Compound	Space group	Method	Result
PtRh2Te6	P-31m	r2SCAN+rVV10	energy of exfoliation 42.9 meV/Å²; exfoliation energy per atom 196 meV per atom; monolayer density of states at the Fermi level 0.45 per eV per atom; monolayer work function 5.18 eV; monolayer thickness excluding van der Waals radii 3.00 angstrom
TaRhTe2	P21/c	r2SCAN+rVV10	energy of exfoliation 23.7 meV/Å²; exfoliation energy per atom 76 meV per atom; single-layer ionisation potential 4.85 eV
CuNb2Se6	C2/m	r2SCAN+rVV10	energy of exfoliation 22.1 meV/Å²; exfoliation energy per atom 78 meV per atom; monolayer density of states at the Fermi level 0.51 per eV per atom; monolayer work function 5.24 eV; monolayer thickness excluding van der Waals radii 3.86 angstrom
MnSeS	C2/m	r2SCAN+rVV10	energy of exfoliation 18.6 meV/Å²; exfoliation energy per atom 64 meV per atom; E_exf (lower-energy stacking) 19.5 meV/Å²; single-layer ionisation potential 5.40 eV
HgB2C8N8	P-3m1	r2SCAN+rVV10	energy of exfoliation 22.4 meV/Å²; exfoliation energy per atom 62 meV per atom; single-layer ionisation potential 9.92 eV
Sr4Ni	Cmce	r2SCAN+rVV10	energy of exfoliation 49.25 meV/Å²
TlReOBr4	C2/m	r2SCAN+rVV10	energy of exfoliation 16.6 meV/Å²; exfoliation energy per atom 69 meV per atom; monolayer density of states at the Fermi level 0.07 per eV per atom; monolayer work function 5.78 eV; monolayer thickness excluding van der Waals radii 3.57 angstrom
AgSbBr4	C2/c	r2SCAN+rVV10	energy of exfoliation 14.2 meV/Å²
AsTe2	C2/m	r2SCAN+D4	energy of exfoliation 16.0 meV/Å²; exfoliation energy excluding the vdW contribution 3.9 meV/Å²